DFT results

Heusler SnPd₂Hf (110) surface, 11.5 Å thick film by DFT-PBEsol → work function 4.36 eV
Zn(OH)F (Pnma) by DFT-r2SCAN (remark: without LO-TO splitting) → highest zone-center phonon 3686 cm⁻¹
TiFe2Ir (F-43m) by DFT-r2SCAN (remark: metallic, and in good metals electrons carry most of the heat) → bulk over shear modulus 2.40, longitudinal sound speed 5.34 km/s, transverse sound speed 2.76 km/s, mean sound speed 3.09 km/s, Debye temperature 388 K, minimum lattice thermal conductivity 1.1 W/(m K)
CdIn4Sb4Se (R3m), holes by r2SCAN+SOC (remark: The undoped crystal's own electrons and holes change the coefficient by 10 μV/K or more up to 10¹⁸ per cm³ at 300 K, up to 10¹⁹ at 600 K and up to 10²⁰ at 900 K, and the second set's often at heavier doping and lower temperature too. Those values, of which some even have their sign reversed, hang on the gap, and on giving electrons and holes the same relaxation time. r2SCAN can close a real gap. HSE06 gives these bands a gap of 0.09 eV) → Seebeck coefficient at 300 K (doping 1e+18 per cm³) 55 μV/K, Seebeck coefficient at 300 K (doping 1e+19 per cm³) 93 μV/K, Seebeck coefficient at 300 K (doping 1e+20 per cm³) 41 μV/K
3C-SiC (F4̄3m), Si monovacancy neighboring Si-site Al by DFT-HSE06 (remark: Al_Si–v_Si can rearrange into a lower defect; v_Si can rearrange into a lower defect) → binding energy (positive if they attract) (Fermi level at the conduction band's bottom) -0.52 eV
gamma-Sr₂GeSe₄, Sr interstitial, at the allowed chemical potentials that minimize its formation energy by r2SCAN+rVV10 with HSE06 band edges (remark: further charges may be stable) → formation energy with Fermi level in mid gap 1.53 eV
Zn₃O₉S₂ (Cmcm), free carriers (electrons) by r2SCAN+SOC → highest power factor over relaxation time (300 K) 2.8 ×10¹⁰ W/(m K² s), highest power factor over relaxation time (600 K) 7.8 ×10¹⁰ W/(m K² s), highest power factor over relaxation time (900 K) 14 ×10¹⁰ W/(m K² s)
InMnTlBr₄ (P2₁/m) by r2SCAN+U+rVV10 → volume 32.7 Å³ per atom
Ti3GeO (Cmcm) by DFT-PBEsol → formation energy -1.55 eV per atom
bixbyite In₂O₃ (Ia3̄), In-site Ta, 24d (0.28, 0, 0.25), at the defect's most favourable chemical potentials by r2SCAN with HSE06 band edges (remark: further charges may be stable; Its formation energy is below zero at every Fermi level, so either the crystal takes up this defect in bulk, or a competing phase that would limit it isn't listed) → formation energy with Fermi level at valence band top (charge +2) -5.37 eV, formation energy with Fermi level at valence band top (charge +1) -2.87 eV, formation energy with Fermi level at valence band top (charge 0) -0.30 eV
WTaCsN₄ (0001) surface (R3̄m) by r2SCAN+rVV10 → surface semilocal ionisation energy 3.59 eV, surface semilocal electron affinity 1.33 eV
Ru₃GdB₂ (P6/mmm) by DFT-r2SCAN → log moment slope with log volume 0.73, hydrostatic bulk modulus 229 GPa
GaAg₅Zr (P4/mmm) by DFT-PBEsol → bulk modulus 98 GPa
Ba2In2Ge2As (C2/m) by DFT-r2SCAN → formation energy -0.60 eV per atom
O₂SbCl₂F₆ (P1̄) by r2SCAN+rVV10 shifted to the HSE06 gap → calculated onset above band gap 0.06 eV, onset of direct absorption at 10 per μm 3.04 eV, direct absorption at 589 nm 0.26 per μm, efficiency of an ideal solar cell 0.5 μm thick by direct absorption 6.8 %
GaAsO4 (I41md), at 300 K by DFT-r2SCAN → cubic forces at classical thermal displacements percent of harmonic 11, four phonon percent of heat carrying phonons scattering 5, tunnelling percent of conductivity 4
Hf₂NiO₅ (Cc) by r2SCAN+U → calculated least direct gap 3.90 eV
Ta3Mn8Zn (P3m1) by DFT-r2SCAN → resistivity times mean free path along worst axis 60.5 ×10⁻¹⁶ Ω m²
ZnTi₃N (101̄0) surface (P6₃/mmc), 4.9 Å thick film by PET-OMAD-S (machine-learned potential) → surface energy 1.75 J/m²
α-AlLi₃H₆ by DFT-r2SCAN → hole Frohlich coupling 2.77, hole polaron binding 360 meV, hole polaron mass 3.1 m_e, mean longitudinal polar phonon 125 meV
Pt₃Ni₄Ti (I4/mmm) by r2SCAN+SOC → magnetic anisotropy constant -0.15 MJ/m³, magnetic anisotropy energy -0.019 meV per magnetic atom, spin magnetisation 0.09 T
CeCu2Si2 (I4/mmm) by DFT-r2SCAN → resistivity times mean free path along worst axis 29.1 ×10⁻¹⁶ Ω m²
C14H14MnN4O4 (Iba2) by r2SCAN+rVV10 → mean field temperature 30 K, Curie Weiss temperature -31 K, magnon bandwidth 3.0 meV, fastest magnon speed 1.5 km/s, slowest magnon speed 0.12 km/s
monolayer MoSi2N4 on Pd(111) by r2SCAN+rVV10 → unrelaxed work of separation 0.638 J/m², spacing 2.753 Å, work function of the contact 5.304 eV, change of vacuum level on adding the sheet -1.098 eV